Computed values

La₂MgIr₂ (P4/mbm) by r2SCAN meta-GGA → E_above_hull 98 meV per atom, cohesive energy 5.38 eV/atom, density of states at the Fermi level 0.16 per eV per atom, γ_band 1.90 mJ/(mol K²), ρ_calc 9.66 g cm⁻³, formation enthalpy with spin-orbit coupling -0.574 eV/atom
Li₂Tl₂IrO₆ (C2/m) by r2SCAN meta-GGA → E_above_hull 66 meV per atom, cohesive energy 4.02 eV/atom, density of states at the Fermi level 0.24 per eV per atom, γ_band 6.3 mJ/(mol K²), ρ_calc 8.26 g cm⁻³, formation enthalpy with spin-orbit coupling -1.149 eV/atom
Pd8PtSb2 (C2/m) by r2SCAN meta-GGA → E_above_hull 52 meV per atom, cohesive energy 4.24 eV/atom, density of states at the Fermi level 0.60 per eV per atom, γ_band 15.6 mJ/(mol K²), ρ_calc 12.04 g cm⁻³, formation enthalpy with spin-orbit coupling -0.270 eV/atom
Ta₆MoFe (I4/mmm) by r2SCAN meta-GGA → E_above_hull 37 meV per atom, cohesive energy 7.31 eV/atom, density of states at the Fermi level 0.68 per eV per atom, γ_band 12.88 mJ/(mol K²), ρ_calc 15.29 g cm⁻³, formation enthalpy with spin-orbit coupling -0.059 eV/atom
NiAuBi₂ (P-3m1) by r2SCAN meta-GGA → E_above_hull 0.0 meV per atom, cohesive energy 3.17 eV/atom, density of states at the Fermi level 0.43 per eV per atom, γ_band 4.08 mJ/(mol K²), ρ_calc 12.45 g cm⁻³, formation enthalpy with spin-orbit coupling 0.051 eV/atom
Ba₃SrRh₂O₉ (P-3m1) by r2SCAN meta-GGA → E_above_hull 2 meV per atom, cohesive energy 5.03 eV/atom, density of states at the Fermi level 0.22 per eV per atom, γ_band 8.0 mJ/(mol K²), ρ_calc 6.44 g cm⁻³
Sr₂Pd₆CuGe (C2/m) by r2SCAN meta-GGA → E_above_hull 90 meV per atom, cohesive energy 4.09 eV/atom, density of states at the Fermi level 0.34 per eV per atom, γ_band 8.0 mJ/(mol K²), ρ_calc 7.78 g cm⁻³
MgGa2Al2 (C2/c) by r2SCAN meta-GGA → E_above_hull 123 meV per atom, cohesive energy 2.88 eV/atom, density of states at the Fermi level 0.35 per eV per atom, γ_band 4.20 mJ/(mol K²), ρ_calc 4.07 g cm⁻³